monoclinic SiTe3S [Cm, #8] was studied in LDA, where its unit cell volume (20 atoms) equals 532.3 Å³.
Within PBE, Li3Mg2Ga [P63/mmc] is found to have a unit cell volume of 219.4 Å³, a number of formula units Z of 2 and a volume per atom of 18.28 Å³.
Within LDA, cubic ordered Si0.875Ge0.125 [P-43m, #215] is found to have a unit cell volume of 161.8 Å³ and a number of atoms in the cell of 8.
cubic NiCuGaAl [F-43m, #216] was studied in r2SCAN, where its unit cell volume (Z = 4) equals 197.1 Å³.
Within PBEsol, hexagonal NiFe [P-6m2, #187] is found to have a unit cell volume (2 atoms) of 21.47 Å³.
Ba4Pd4TeSe3 [Imm2] was studied in PBEsol, where its unit cell volume equals 612.1 Å³ and its number of formula units Z equals 2.
tetragonal Au3Cd [I4/mmm, #139] was studied in r2SCAN, where its unit cell volume equals 144.9 Å³, its number of formula units Z equals 2 and its volume per atom equals 18.11 Å³.
trigonal In3Al3N4As2 [P3m1, #156] was studied in PBE+D3(BJ), where its unit cell volume equals 187.2 Å³ and its number of formula units Z equals 1.
Within PBE, Mg10TlIn [C2] is found to have a unit cell volume (24 atoms) of 555.6 Å³ and a volume per atom of 23.15 Å³.
La2CdGa [Amm2] was studied in PET-OMAD-S (machine-learned potential) (remark: doubtful: it relaxed to a cell whose proportions differ from the given one's by over 8%), where its unit cell volume (8 atoms) equals 214.8 Å³.
Within LDA, InBNP [P3m1] is found to have a unit cell volume (4 atoms) of 53.30 Å³ and a volume per atom of 13.32 Å³.
orthorhombic CdHgZnSe3 [Imm2, #44] was studied in PBEsol, where its unit cell volume equals 316.9 Å³ and its number of atoms in the cell equals 12.
Within AM05, L10 CoPt [P4/mmm] is found to have a unit cell volume of 25.67 Å³ and a number of formula units Z of 1.
Heusler ScPt2Sn was studied in LDA, where its unit cell volume equals 271.2 Å³ and its number of formula units Z equals 4.
cubic perovskite KNbO3 was studied in PBEsol, where its unit cell volume equals 63.35 Å³, its number of formula units Z equals 1 and its volume per atom equals 12.67 Å³.
Within MACE-MPA-0 (machine-learned potential), cubic Sr2PbZrO6 [Fm-3m, #225] is found to have a unit cell volume of 607.9 Å³ and a number of formula units Z of 4.
tetragonal Mn4Co3Ni [I4/mmm, #139] was studied in rVV10, where its unit cell volume (Z = 2) equals 191.9 Å³.
rhombohedral SrZrO3 [R3m, #160] was studied in PBEsol, where its unit cell volume (hexagonal axes) equals 212.7 Å³, its number of formula units Z equals 3 and its volume per atom equals 14.18 Å³.
Within r²SCAN+D4, trigonal In4Se3S [P3m1, #156] is found to have a unit cell volume of 232.0 Å³, a number of formula units Z of 1 and a volume per atom of 29.00 Å³.
Within LAK, PbSe2 [I4/mcm] is found to have a unit cell volume (Z = 4) of 348.3 Å³.
Within r2SCAN, tetragonal CrRh2Ni9 [P4/mmm, #123] is found to have a unit cell volume of 136.9 Å³ and a number of atoms in the cell of 12.
Within r2SCAN, tetragonal YbOsSi [P4/nmm, #129] is found to have a unit cell volume (Z = 2) of 115.6 Å³.
Within HSEsol+SOC, trigonal Rb3ClBr2 [P-3m1, #164] is found to have a unit cell volume (6 atoms) of 229.9 Å³.
tetragonal MgIn2Se4 [P-42m, #111] was studied in rev-vdW-DF2, where its unit cell volume (7 atoms) equals 199.2 Å³.
Within MACE-MPA-0 (machine-learned potential), trigonal Co3PtNi2 [P3m1, #156] is found to have a unit cell volume (Z = 1) of 72.39 Å³.
magnetite (Fe3O4) [Fd-3m, #227] was studied in SevenNet-0 (machine-learned potential), where its unit cell volume (Z = 8) equals 627.5 Å³.
orthorhombic Pt2Pd4GeSi2 [Amm2, #38] was studied in PBE, where its unit cell volume (18 atoms) equals 270.5 Å³.
Within r²SCAN+rVV10, monoclinic Pb3P2O8 [C2/m, #12] is found to have a unit cell volume of 345.9 Å³, a number of formula units Z of 2 and a volume per atom of 13.30 Å³.
monoclinic CsAuS3 [C2/c, #15] was studied in PBEsol, where its unit cell volume (20 atoms) equals 558.8 Å³.
Within PBEsol, Ca2LaAg2Ge2 [R-3m] is found to have a unit cell volume (hexagonal axes) of 498.0 Å³ and a number of formula units Z of 3.
trigonal Al3B5P8 [P3m1, #156] was studied in PBE+D3(BJ), where its unit cell volume equals 246.5 Å³, its number of atoms in the cell equals 16 and its volume per atom equals 15.41 Å³.
RbLi4La [P6/mmm] was studied in PBEsol, where its unit cell volume (Z = 1) equals 209.2 Å³.